Simulation summary

Within r2SCAN, Sc2CoSb2 [Pn-3m] is found to have a conventional cell volume of 221.0 Å³, a number of atoms in the cell of 10 and a volume per atom of 22.10 Å³.
Cu2InGa5P4S4 [I-42m] was studied in r2SCAN, where its unit cell volume (32 atoms) equals 641.7 Å³.
CrNi7C [F-43m] was studied in PBE, where its cell volume V equals 385.9 Å³, its number of formula units Z equals 4 and its volume per atom equals 10.72 Å³.
Within r2SCAN, Si2GeO6 [C222] is found to have a volume of the unit cell of 261.4 Å³ and a number of formula units Z of 2.
Ca3Nb2O8 [R-3m] was studied in vdW-DF2, where its cell volume V (hexagonal axes, 39 atoms) equals 599.7 Å³.
CaThBr6 [C2/m] was studied in PET-MAD-S 1.6+D3(BJ) (machine-learned potential), where its volume of the unit cell equals 570.0 Å³ and its number of atoms in the cell equals 16.
Mg3SiO [Pm-3m] was studied in HSE06, where its unit cell volume (Z = 1) equals 73.35 Å³.
Within PBEsol, Fe3CoB2 [Fmm2] is found to have a cell volume (24 atoms) of 205.2 Å³.